DFT results

| compound | symmetry | case | method | electronic heat capacity coefficient γ [mJ/(mol K²)] |
|---|---|---|---|---|
| SrNiCu2 | R-3m | - | PBEsol+DMFT | 5.532 |
| CuPtCo5 | I4mm | strained +2.25% in shear between [110] and [001] | PBEsol+DMFT | 122.01 |